DFT results

At the PBEsol level, intermetallic MgLaPd2 in No. 166 shows a unit cell volume (hexagonal axes) of 252.8 Å³ and a number of formula units Z of 3.
According to LDA, SiC in P3m1 has a unit cell volume (10 atoms) of 100.8 Å³.